Formula	Symmetry	Case	Method	Remark	Result
zinc-blende boron arsenide	-	C–As defect pair (C_{As}–As_{B})	DFT (r2SCAN)	As_B–C_As(0) can rearrange into a lower defect; As_B–C_As can rearrange into a lower defect	transition level above valence band (0/-1) 1.24 eV
Ba1 In2 O4	#14	K dopant on a Ba site (K_{Ba}), reduced coordinates (0.08, 0.24, 0.44), position 4e	DD-RSH-CAM	-	transition level above valence band (+1/0) 1.29 eV; transition level below conduction band (+1/0) 2.63 eV; transition level above valence band (0/-1) 1.61 eV; transition level below conduction band (0/-1) 2.30 eV
AlTaO4	Pbcn	Cl on O's site, site 8d at 0.23 0.19 0.08	r2SCAN with HSE06 band edges	further charges may be stable	transition level above valence band (+1/0) 4.42 eV; transition level below conduction band (+1/0) 0.54 eV
Ge1 In2 Se1	#122	Ge-site vacancy (V_{Ge})	r2SCAN+rVV10 with HSE06 band edges	further charges may be stable	transition level above valence band (+2/0) 0.36 eV; transition level below conduction band (+2/0) 0.13 eV